Simulation summary

Crystal	Space group	Functional	Remark	Magnetic moment [μB/formula unit]
cubic FeLaO3	-	HSE06	doubtful; another spin order may be lower	5.00
MgRuSb	P4/nmm	r²SCAN+rVV10	-	0.00
KClO4	F-43m	HSE06	-	0.00
AlFeLa2O6	C2/m	optB88-vdW	another spin order may be lower	5.0